Calculated properties

DFT-PBE gives a neutral Se-on-Te antisite in a sheet of WSeTe (36-atom cell) (remark: doubtful) an electron affinity (EA) of 3.35 eV.